DFT results

According to r²SCAN+rVV10, Hg3CdSe4 in Pmn21 has a distance to the convex hull of 25 meV/atom, a cohesive energy of 2.14 eV/atom, a total DOS at the Fermi energy of 0.004 per eV per atom, a bare Sommerfeld coefficient of 0.064 mJ/(mol K²), a theoretical density of 7.40 g cm⁻³ and a formation energy per atom including spin-orbit coupling of -0.355 eV/atom.
According to r²SCAN, Nb₁₀Si₆B in P-31m has a distance to the convex hull of 0.0 meV/atom, a cohesive energy of 6.54 eV/atom, a total DOS at the Fermi energy of 0.39 per eV per atom, a bare Sommerfeld coefficient of 15.6 mJ/(mol K²) and a theoretical density of 7.01 g cm⁻³.
According to r²SCAN+rVV10, harmonic, Sc2GeTe in R-3m (element: Ge) has a ratio of the frequencies just above and just below the lowest phonon gap in r2SCAN (1 for a gapless spectrum) of 1.06, a ZPVE (r²SCAN) of 30.8 meV/atom, a r2SCAN vibrational entropy at 298 K of 132.8 J/(mol K), a germanium phonon band centre ωav (r2SCAN) of 168 1/cm, a mean force constant of Ge (r2SCAN) of 134 N/m and a one-dimensional root-mean-square displacement of germanium at 0 K from r2SCAN of 0.0401 Å.
According to r²SCAN, AlPt₁₂Hf₃ in P4/mmm has a distance to the convex hull of 0.0 meV/atom, a cohesive energy of 6.73 eV/atom, a total DOS at the Fermi energy of 0.29 per eV per atom, a bare Sommerfeld coefficient of 10.7 mJ/(mol K²), a theoretical density of 19.14 g cm⁻³ and a formation energy per atom including spin-orbit coupling of -1.025 eV/atom.
At the r²SCAN level, NbAu8 in I4/mmm shows a distance to the convex hull of 86 meV/atom, a cohesive energy of 3.73 eV/atom, a total DOS at the Fermi energy of 0.54 per eV per atom, a bare Sommerfeld coefficient of 11.43 mJ/(mol K²), a theoretical density of 17.47 g cm⁻³ and a formation energy per atom including spin-orbit coupling of 0.014 eV/atom.
At the r²SCAN+U level, IrNi₂ZnO₆ in R3 shows a heat capacity Cv at 50 K of 24 J/(mol K), a heat capacity Cv at 100 K of 72 J/(mol K), a heat capacity Cv at 200 K of 150 J/(mol K), a heat capacity Cv at 298 K of 191 J/(mol K), a heat capacity Cv at 600 K of 232 J/(mol K) and a heat capacity Cv at 1000 K of 243 J/(mol K).
At the r²SCAN level, ordered FeGa₀.₅Al₀.₅ in P4/mmm shows a distance to the convex hull of 9 meV/atom, a cohesive energy of 4.12 eV/atom, a total DOS at the Fermi energy of 0.19 per eV per atom, a bare Sommerfeld coefficient of 0.88 mJ/(mol K²) and a theoretical density of 6.75 g cm⁻³.
According to r²SCAN, Ni₁₄MoTa in P4/mmm has a distance to the convex hull of 39 meV/atom, a cohesive energy of 4.98 eV/atom, a total DOS at the Fermi energy of 0.99 per eV per atom, a bare Sommerfeld coefficient of 37.3 mJ/(mol K²), a theoretical density of 10.22 g cm⁻³ and a formation energy per atom including spin-orbit coupling of -0.062 eV/atom.
According to r²SCAN+U, MnZnP₂O₇ in P2₁/c has a heat capacity Cv at 50 K of 28 J/(mol K), a heat capacity Cv at 100 K of 77 J/(mol K), a heat capacity Cv at 200 K of 143 J/(mol K), a heat capacity Cv at 298 K of 182 J/(mol K), a heat capacity Cv at 600 K of 238 J/(mol K) and a heat capacity Cv at 1000 K of 260 J/(mol K).
According to PET-OMat, harmonic, on a structure that the potential relaxed and DFT didn't, CrBi₂SbS₆ in P2₁/m has a first phononic band gap edge ratio from a machine-learned interatomic potential (upper/lower, 1 when there is no gap) of 1, an EZP (ML potential) of 32.1 meV/atom and a vibrational contribution to the entropy at T = 298 K (ML potential) of 353 J/(mol K).
At the r²SCAN level, GaNiTi in P6₃/mmc shows a distance to the convex hull of 29 meV/atom, a cohesive energy of 4.61 eV/atom, a total DOS at the Fermi energy of 0.47 per eV per atom, a bare Sommerfeld coefficient of 3.36 mJ/(mol K²) and a theoretical density of 7.19 g cm⁻³.
At the r²SCAN level, Ni₆TiSc₅ in Immm shows a distance to the convex hull of 18 meV/atom, a cohesive energy of 4.84 eV/atom, a total DOS at the Fermi energy of 0.76 per eV per atom, a bare Sommerfeld coefficient of 21.5 mJ/(mol K²) and a theoretical density of 5.67 g cm⁻³.
According to r²SCAN, ZnPd₅Mg₂Si₂ in P4/mbm has a distance to the convex hull of 70 meV/atom, a cohesive energy of 4.07 eV/atom, a total DOS at the Fermi energy of 0.40 per eV per atom, a bare Sommerfeld coefficient of 9.5 mJ/(mol K²) and a theoretical density of 7.55 g cm⁻³.
At the PBEsol+DMFT level, Pb₂Co in I4/mcm shows a Sommerfeld coefficient γ of 8.727 mJ/(mol K²).
At the r²SCAN level, PdMoV in P4/nmm shows a distance to the convex hull of 69 meV/atom, a cohesive energy of 4.95 eV/atom, a total DOS at the Fermi energy of 0.81 per eV per atom, a bare Sommerfeld coefficient of 5.76 mJ/(mol K²) and a theoretical density of 9.59 g cm⁻³.
According to r²SCAN, ZnIrTi₆ in Pm-3 has a distance to the convex hull of 16 meV/atom, a cohesive energy of 4.95 eV/atom, a total DOS at the Fermi energy of 0.75 per eV per atom, a bare Sommerfeld coefficient of 14.16 mJ/(mol K²), a theoretical density of 7.11 g cm⁻³ and a formation energy per atom including spin-orbit coupling of -0.362 eV/atom.
At the r²SCAN, harmonic, at constant volume level, Ba₂ZnP₂O₈ in C2/m shows a r2SCAN harmonic phonon heat capacity at 298 K of 229 J/(mol K).
At the r²SCAN level, Zn2PbAs2 in P-3m1 shows a distance to the convex hull of 0.0 meV/atom, a cohesive energy of 2.50 eV/atom, a total DOS at the Fermi energy of 0.05 per eV per atom, a bare Sommerfeld coefficient of 0.60 mJ/(mol K²), a theoretical density of 7.32 g cm⁻³ and a formation energy per atom including spin-orbit coupling of -0.166 eV/atom.
At the r²SCAN level, Zn₂Cu₁₅Sr₂ in R-3m shows a distance to the convex hull of 28 meV/atom, a cohesive energy of 3.46 eV/atom, a total DOS at the Fermi energy of 0.33 per eV per atom, a bare Sommerfeld coefficient of 15.0 mJ/(mol K²) and a theoretical density of 7.68 g cm⁻³.
According to PBEsol+DMFT, Mn₂Sc in Fd-3m has a Sommerfeld coefficient γ of 15.948 mJ/(mol K²).
According to r²SCAN, glassy Mg₇₀Cu₃₀ (remark: a learned potential made the glass) has a vibrational entropy at 300 K of 3.90 k_B per atom and a zero-point energy of 33.6 meV/atom.
According to r²SCAN+U, CrSnRuO6 in P42nm has a phonon entropy at 50 K of 4.5 J/(mol K), a phonon entropy at 100 K of 26.1 J/(mol K), a phonon entropy at 200 K of 87.3 J/(mol K), a phonon entropy at 298 K of 144.9 J/(mol K), a phonon entropy at 600 K of 276.3 J/(mol K) and a phonon entropy at 1000 K of 384.3 J/(mol K).
At the r²SCAN+U level, VCrLi₂O₄ in C2/m shows a phonon entropy at 50 K of 2.4 J/(mol K), a phonon entropy at 100 K of 16.0 J/(mol K), a phonon entropy at 200 K of 67.2 J/(mol K), a phonon entropy at 298 K of 119.2 J/(mol K), a phonon entropy at 600 K of 237.6 J/(mol K) and a phonon entropy at 1000 K of 335.2 J/(mol K).
According to r²SCAN, Zn₄Ir₂Ca in I4/mmm has a distance to the convex hull of 61 meV/atom, a cohesive energy of 3.51 eV/atom, a total DOS at the Fermi energy of 0.51 per eV per atom, a bare Sommerfeld coefficient of 8.33 mJ/(mol K²), a theoretical density of 10.42 g cm⁻³ and a formation energy per atom including spin-orbit coupling of -0.337 eV/atom.
At the r²SCAN level, Ta₂CeK₃O₉ in P-3m1 shows a distance to the convex hull of 79 meV/atom, a cohesive energy of 5.99 eV/atom, a total DOS at the Fermi energy of 0.35 per eV per atom, a bare Sommerfeld coefficient of 12.3 mJ/(mol K²), a theoretical density of 5.92 g cm⁻³ and a formation energy per atom including spin-orbit coupling of -2.791 eV/atom.
According to r²SCAN, AgPd₂Mg₈ in Cm has a distance to the convex hull of 34 meV/atom, a cohesive energy of 2.57 eV/atom, a total DOS at the Fermi energy of 0.33 per eV per atom, a bare Sommerfeld coefficient of 8.7 mJ/(mol K²) and a theoretical density of 4.07 g cm⁻³.
At the r²SCAN level, Sr3Ca2Au in Immm shows a distance to the convex hull of 69 meV/atom, a cohesive energy of 2.42 eV/atom, a total DOS at the Fermi energy of 0.78 per eV per atom, a bare Sommerfeld coefficient of 11.10 mJ/(mol K²), a theoretical density of 3.30 g cm⁻³ and a formation energy per atom including spin-orbit coupling of -0.259 eV/atom.
According to r²SCAN, Zr2TaSi2 in P4/mbm has a distance to the convex hull of 0.0 meV/atom, a cohesive energy of 6.62 eV/atom, a total DOS at the Fermi energy of 0.35 per eV per atom, a bare Sommerfeld coefficient of 4.15 mJ/(mol K²), a theoretical density of 7.91 g cm⁻³ and a formation energy per atom including spin-orbit coupling of -0.883 eV/atom.
At the r²SCAN level, In₅Ir₂Hf₄ in P2/m shows a distance to the convex hull of 29 meV/atom, a cohesive energy of 5.24 eV/atom, a total DOS at the Fermi energy of 0.35 per eV per atom, a bare Sommerfeld coefficient of 9.1 mJ/(mol K²), a theoretical density of 12.07 g cm⁻³ and a formation energy per atom including spin-orbit coupling of -0.548 eV/atom.
According to r²SCAN, NbSiP in I4/mmm has a distance to the convex hull of 106 meV/atom, a cohesive energy of 5.46 eV/atom, a total DOS at the Fermi energy of 0.38 per eV per atom, a bare Sommerfeld coefficient of 2.70 mJ/(mol K²) and a theoretical density of 5.30 g cm⁻³.
According to r²SCAN, antiperovskite Sr3NSb in Pm-3m has a directionally averaged linear coefficient of thermal expansion (CTE) at 300 K of 12.89 ppm/K, a heat-capacity-weighted average of the mode Grüneisen parameters at 300 K of 1.395, a Cp(300 K) of 119.45 J/(mol K) and an absolute entropy at 298.15 K of 194.10 J/(mol K).
At the PBEsol+DMFT level, Cr₂W₄NbZrN₄ in I4mm shows a Sommerfeld coefficient γ of 12.12 mJ/(mol K²).